First-principles data

Compound	Functional	Remark	Inverse interface capacitance with relaxed ions [m²/F]	Added equivalent oxide thickness with relaxed ions [Å]
C2/c Y2SiO5(11-1) on Fm-3m Pt(111), which rearranged	r²SCAN+rVV10	an idealized interface; this method failed its lab check	0.0	0.0
Cmc21 Si2N2O(010) on P63/mmc Co(10-11)	r²SCAN+rVV10	an idealized interface; this method failed its lab check	-2.0	-0.7
P41212 TeO2(110) on Fm-3m CoSi2(111), which rearranged	r²SCAN+rVV10	an idealized interface; this method failed its lab check	1.6	0.5
Fd-3m MgAl2O4(100) on Fm-3m Ir(100)	r²SCAN+rVV10	an idealized interface; this method failed its lab check	-1.2	-0.4